First-principles data

formula, space group, method, hole effective density of states (Nv) at 300 K [cm^-3], energy separation to the next valence band of the same spin [eV], separation of the valence-band edges of the two spin channels [eV]
K₂MnW₃O₁₂ (potassium manganese tungsten oxide), R3̄m, r²SCAN+U, 4.6e+20, 0.01, 0.01